First-principles data

| Crystal | Symmetry | Method | Remark | Result |
|---|---|---|---|---|
| Ba6Rh2Au | No. 162 | r²SCAN | - | formation energy relative to the convex hull 13 meV per atom; E_coh per atom 3.29 eV/atom; crystallographic density D_x 5.20 g/cc; formation energy E_f calculated with spin–orbit coupling (SOC) -0.332 eV/atom |
| WO(Se2O5)(SeO3) | Cc | r²SCAN+rVV10 | - | formation energy relative to the convex hull 62 meV per atom; E_coh per atom 4.42 eV/atom; crystallographic density D_x 5.03 g/cc; formation energy E_f calculated with spin–orbit coupling (SOC) -1.170 eV/atom |
| C16H16N2O5S | No. 2 | r²SCAN+rVV10 | - | formation energy relative to the convex hull 214 meV per atom; E_coh per atom 4.96 eV/atom; crystallographic density D_x 1.55 g/cc |
| SrMgSn2Cl8 | No. 10 | r²SCAN+rVV10 | - | formation energy relative to the convex hull 84 meV per atom; E_coh per atom 3.59 eV/atom; crystallographic density D_x 3.12 g/cc; formation energy E_f calculated with spin–orbit coupling (SOC) -1.814 eV/atom |
| K6Si2OS6 | No. 14 | r²SCAN+rVV10 | - | formation energy relative to the convex hull 0.0 meV per atom; E_coh per atom 3.99 eV/atom; crystallographic density D_x 2.14 g/cc |
| Rb5YO4 | No. 59 | r²SCAN+rVV10 | - | formation energy relative to the convex hull 28 meV per atom; E_coh per atom 3.84 eV/atom; crystallographic density D_x 3.92 g/cc |
| C12H14N2O2S4 | No. 14 | r²SCAN+rVV10 | - | formation energy relative to the convex hull 174 meV per atom; E_coh per atom 4.66 eV/atom; crystallographic density D_x 1.59 g/cc |
| Cs3Ho2Br9 | No. 167 | r²SCAN+rVV10 | 4f levels left out | formation energy relative to the convex hull 0.0 meV per atom; crystallographic density D_x 4.81 g/cc |
| Cs2FeVS4 | No. 70 | r²SCAN+rVV10 | - | formation energy relative to the convex hull 0.0 meV per atom; E_coh per atom 4.27 eV/atom; crystallographic density D_x 3.58 g/cc |
| Na2NiPd2O6 | No. 12 | r²SCAN+U | - | formation energy relative to the convex hull 0.0 meV per atom; crystallographic density D_x 5.38 g/cc |
| UCl2F | Cmcm | r²SCAN+rVV10 | - | formation energy relative to the convex hull 84 meV per atom; E_coh per atom 5.21 eV/atom; crystallographic density D_x 5.59 g/cc; formation energy E_f calculated with spin–orbit coupling (SOC) -2.784 eV/atom |
| HfH2Po | No. 160 | r²SCAN | - | formation energy relative to the convex hull 43 meV per atom; E_coh per atom 3.71 eV/atom; crystallographic density D_x 11 g/cc; formation energy E_f calculated with spin–orbit coupling (SOC) -0.363 eV/atom |
| Cu2Sc2Ge4O13 | No. 11 | r²SCAN | - | formation energy relative to the convex hull 16 meV per atom; E_coh per atom 5.35 eV/atom; crystallographic density D_x 4.51 g/cc |
| LiBiMnCl6 | No. 163 | r²SCAN+U+rVV10 | - | formation energy relative to the convex hull 20 meV per atom; crystallographic density D_x 3.72 g/cc; formation energy E_f calculated with spin–orbit coupling (SOC) -1.444 eV/atom |
| Tl2PbNp3O12 | C2/m | r²SCAN+U | - | formation energy relative to the convex hull 115 meV per atom; crystallographic density D_x 8.17 g/cc |
| fresnoite-type Cs2V3O8 | - | r²SCAN+U | - | formation energy relative to the convex hull 0.0 meV per atom; crystallographic density D_x 3.75 g/cc |